Calculated properties

Crystal & Symmetry & Theory & Result \\
\hline
Bi2ZrSc & No. 166 & r2SCAN+rVV10 & conventional cell volume (hexagonal axes) 318.0 Å³; number of formula units Z 3; volume per atom 26.50 Å³ \\
InTi2ZrB & No. 123 & PET-OMat-S (machine-learned potential) & cell volume (5 atoms) 88.35 Å³ \\
MoCaN2 & No. 194 & HSE06 & cell volume V 88.34 Å³; number of formula units Z 2; volume per atom 11.04 Å³ \\
SrRh2Sb & R-3m & r2SCAN & conventional cell volume (hexagonal axes, 12 atoms) 277.7 Å³ \\
InPt4Pd4 & No. 139 & SevenNet-0 (machine-learned potential) & unit cell volume (18 atoms) 291.2 Å³ \\
PtLi & No. 187 & PBEsol & unit cell volume 26.92 Å³; number of atoms in the cell 2; volume per atom 13.46 Å³ \\
In4PAs2Sb & No. 160 & PBEsol & unit cell volume (hexagonal axes, 24 atoms) 697.1 Å³ \\
Cd4SeO3 & No. 215 & PBEsol+D3 & cell volume 145.3 Å³; number of atoms in the cell 8; volume per atom 18.16 Å³ \\
ZnGaSnAs3 & C2221 & r2SCAN+rVV10 & unit cell volume (24 atoms) 579.6 Å³; volume per atom 24.15 Å³ \\
Hg3TeF6 & No. 1 & rev-vdW-DF2 & volume of the conventional unit cell 201.7 Å³; number of atoms in the cell 10; volume per atom 20.17 Å³ \\
RuCu4 & I4/mmm & r2SCAN & unit cell volume 119.5 Å³; number of atoms in the cell 10; volume per atom 11.95 Å³ \\
NiKF6 & No. 166 & r2SCAN+U & unit cell volume (hexagonal axes) 317.8 Å³; number of atoms in the cell 24 \\